LiLaO2 (P21/c) / DFT (r2SCAN) / mean electron mass: 2.00 electron masses
Sr₂Hf₆N₉ (P-31m) / DFT (r2SCAN) / shear modulus: 111 GPa / Young's modulus: 274 GPa
Ba2Zn3 (Cmce) / DFT (r2SCAN) / states at the Fermi level per eV per atom of its element (Ba 5d): 1.07 / states at the Fermi level per eV per atom of its element (Zn 3d): 0.007
BaSrSn₂Bi (Imm2) / r²SCAN+rVV10 / states at the Fermi level per eV per atom of its element (Ba 5d): 0.33 / states at the Fermi level per eV per atom of its element (Sr 4d): 0.39 / states at the Fermi level per eV per atom of its element (Sn 5s): 0.046 / states at the Fermi level per eV per atom of its element (Sn 5p): 0.31 / states at the Fermi level per eV per atom of its element (Bi 6s): 0.006 / states at the Fermi level per eV per atom of its element (Bi 6p): 0.30